We ran r2SCAN on amorphous B18Cr20Fe62 (remark: a learned potential made the glass; this method failed its lab check) and found that its vibrational thermal conductivity at 300 K is 0.93 W/(m K).